DFT results

## MgSnP2 (I-42d), temperature: 300
Boltzmann equation in the hybrid HSE06 results
average lattice thermal conductivity at room temperature from the Boltzmann transport equation (HSE06): 20.25 W/m-K
lattice thermal conductivity along the least conductive direction at room temperature (BTE, HSE06): 19.15 W/m-K
ratio of κL along the most conductive direction to that along the least conductive at room temperature (Boltzmann transport, HSE06): 1.17
mean relative phonon linewidth at room temperature (BTE, HSE06): 0.72 %
relative coherence contribution to the lattice thermal conductivity at room temperature (BTE, HSE06): 0.63 %